DFT results

Sr2TaN3 [C2/c], W-on-Ta substitution (W_Ta)
functional: r2SCAN with HSE06 band edges
free-to-bound emission linewidth at room temperature (hole capture in charge state 0): 0.52 eV

tetragonal perovskite SrSnO3, Sr monovacancy (V_Sr)
functional: r2SCAN with HSE06 band edges
free-to-bound emission linewidth at room temperature (electron capture in charge state -1): 0.63 eV